DFT results

## bixbyite yttrium(III) oxide, complex formed by yttrium-site hafnium and the yttrium vacancy
r2SCAN meta-GGA results
metastable transition level above valence band (0/-1): 0.51 eV
metastable transition level above valence band (-1/-2): 0.69 eV